Crystal & Symmetry & Functional & Assured hole density-of-states effective mass (HSE06) [m0] \\
\hline
zinc-blende AlAs & F-43m & DFT-HSE06 & 0.91 \\